Calculations on cubic perovskite KCdF3 with PET-OMat-S (machine-learned potential) yield a conventional cell volume of 89.25 Å³ and a number of formula units Z of 1.
With r2SCAN, we obtain for Ti3Cu [Pm-3n] a conventional cell volume (Z = 2) of 122.9 Å³ and a volume per atom of 15.36 Å³.
Calculations on SbSe [Cmce] with r2SCAN+rVV10 yield a unit cell volume of 890.9 Å³ and a number of formula units Z of 16.
Calculations on LaTi2Ir2 [Fmmm] with r2SCAN yield a unit-cell volume of 400.8 Å³ and a number of formula units Z of 4.
With r2SCAN, we obtain for LiBiO2 [Ibam] a cell volume V (32 atoms) of 506.9 Å³.
With rev-vdW-DF2, we obtain for InAl3As4 [P3m1] a unit cell volume of 199.8 Å³ and a number of formula units Z of 1.
With r2SCAN, we obtain for B3AsO6 [P212121] a unit-cell volume of 546.0 Å³ and a number of atoms in the cell of 40.
With GFN1-xTB (tight binding), we obtain for Si7Ge [Cm] a conventional cell volume of 356.8 Å³ and a number of formula units Z of 2.